DFT results

r²SCAN gives NaLiBeF4 (I-4) an electronic permittivity of 1.80, a lowest optical vibration of 145 cm⁻¹, a highest vibration at Γ, with the longitudinal shift of 910 cm⁻¹ and a polar coupling factor 1/ε∞ − 1/ε0 of 0.373.
r²SCAN predicts that LiZnPO4 (Pna21) has an electronic permittivity of 2.59, an ionic permittivity of 2.93, a refractive index of 1.61, a birefringence of 0.011, a reflectance below the gap of 0.054 and an electronic polarisability of 6.82 Å³ per formula unit.